1. Sc₂Te₃ (C2/m, #12), (010) facet, 18.2-Å-thick slab: HSE06 surface formation energy 0.33 J/m²
2. Mg₂CdO₃ (P3̄m1, #164), biaxially strained by +1.6% in the (101̄0) plane: GLLB-SC calculated E_g^dir 3.979 eV